Compound  Space group  Theory  Nearest neighbours (Rh–Br) [Å]  Nearest neighbours (Ag–Br) [Å]
AgRhBr₄  C2/m  r2SCAN+rVV10  2.50  2.82